Calculations on the (11-20) surface of La2CoNiO6 (R-3) (5.4 Å thin film) with HSE yield a maximum atom-resolved spin moment of 1.767 Bohr magnetons.

Calculations on LaPdGa2Al (I-4m2) with r²SCAN yield a N_5d(E_F) of La in states/(eV·La atom) of 0.76, a N_4f(E_F) of La in states/(eV·La atom) of 0.072, a N_4d(E_F) of Pd in states/(eV·Pd atom) of 0.23, a N_4s(E_F) of Ga in states/(eV·Ga atom) of 0.030, a N_4p(E_F) of Ga in states/(eV·Ga atom) of 0.34 and a N_3p(E_F) of Al in states/(eV·Al atom) of 0.21.

Calculations on Ir2Ga2Ge (Pbcn) with r²SCAN yield a shear modulus G of 84 GPa and a Young's modulus of 219 GPa.

Calculations on MnRhSi (Pnma) with r²SCAN yield a hyperbolic window width ΔE of 0.00 eV, a CIE 1976 a,b chroma of 2, a lightness L* of 76, a CIELAB a* of 0.00, a color coordinate b* of 2 and a smallest principal plasma frequency ħω_p of 3.09 eV.

Calculations on BiU2N2 (I4/mmm) with r²SCAN yield a ΔE_f of -1.4 eV/atom.

Calculations on CsTbCdTe3 (Cmcm) (at 300 K) with r²SCAN+rVV10 yield an a-axis lattice thermal conductivity of 1.6 W m-1 K-1, a b-axis lattice thermal conductivity of 0.45 W m-1 K-1 and a κ_L,c of 1.1 W m-1 K-1.

Calculations on the copper-indium pair (Cu_i–In_Hf) in monoclinic hafnium(IV) oxide with r²SCAN (remark: the host may rearrange around In_Hf–Cu_i(-2)) yield a metastable E(−/2−) - E_VBM of 3.90 eV.

With r²SCAN+rVV10, we obtain for I-42d MgSiAs2(001) on F-43m GaAs(100), fit 2 a minimum distance across the interface of 2.35 Å.

With GGA-PBEsol, we obtain for ScMn2Si2 (I4/mmm) a mean atomic volume of 14 Å³/atom.

With r²SCAN, we obtain for SrAuGa2Sn (Imm2) a mean atomic volume of 23 Å³/atom.

With r²SCAN, we obtain for C14 PrMn2 (P63/mmc) a ρλ along the worst axis of 42.1 ×10⁻¹⁶ Ω m² and a spin polarisation of the current of -39 %.

With r²SCAN, we obtain for NaNb6Se8 (P-3) a surface energy γ of the lowest-energy face in its most stable termination of 0.35 J/m^2.

Calculations on ordered inverse spinel dilithium iron tetrachloride with r²SCAN+U+rVV10 yield a mean atomic volume of 20 Å³/atom.

Calculations on HfSiO4 (100) (I41/amd) covered by Bi2O2Se (101) (I4/mmm) with r²SCAN+rVV10 with HSE06 band edges yield a ΔE_v (Bi2O2Se relative to HfSiO4) of 2.78 eV and a ΔE_c (Bi2O2Se relative to HfSiO4) of -3.56 eV.

Calculations on O vacancy in wurtzite BeO (P63mc) with r²SCAN (remark: some electrons of v_O(-4) may be the host's own; v_O(-4) has rearranged away from the named sites; v_O(-4) may not be converged; the host may rearrange around v_O(-4)) yield a metastable E(3−/4−) - E_VBM of 8.03 eV.

Calculations on K2Pd2NpSe4 (C2/m) with r²SCAN+rVV10 yield a magnetic moment of 0.3 μ_B/atom.